DFT results

rhombohedral yttrium indate in #167 by DFT-r2SCAN -> V_zz(Y) 19.4 ×10²¹ V/m², EFG asymmetry parameter η at the Y site 0.00, V_zz(In) 3.91 ×10²¹ V/m², EFG asymmetry parameter η at the In site 0.00, In quadrupolar coupling constant C_Q (absolute value) 72.9 MHz, highest nuclear quadrupole resonance frequency of indium 12.2 MHz
orthorhombic Al3Ir3TiHf2Mg3 in #44 by DFT-PBEsol -> E_f -0.6 eV per atom